First-principles data

* YIn3N4 in C2/m, No. 12: SevenNet-0+D3(BJ) (machine-learned potential) volume of the unit cell 209.8 Å³, number of formula units Z 2
* chalcopyrite copper indium sulfide in I-42d, No. 122: PET-OMat-S+D3(BJ) (machine-learned potential) unit-cell volume 334.4 Å³, number of formula units Z 4, volume per atom 20.90 Å³
* Mg2Hg2Te3Se in Fmm2, No. 42: PBEsol volume of the unit cell (32 atoms) 1032 Å³, volume per atom 32.24 Å³
* Ba2CaAl in P4mm, No. 99: MACE-MPA-0 (machine-learned potential) volume of the conventional unit cell 172.0 Å³, number of formula units Z 1, volume per atom 43.00 Å³
* Mn2Fe2Pd5PtNi6 in Fmmm, No. 69: PET-OMat-S (machine-learned potential) unit cell volume 839.5 Å³, number of formula units Z 4, volume per atom 13.12 Å³
* HfZrTiSe6 in P312, No. 149: LDA unit cell volume 199.1 Å³, number of formula units Z 1, volume per atom 22.13 Å³
* gallium antimonide-I: PBEsol conventional cell volume 228.6 Å³, number of formula units Z 4
* half-Heusler titanium cobalt antimonide: r²SCAN conventional cell volume (12 atoms) 200.6 Å³, volume per atom 16.72 Å³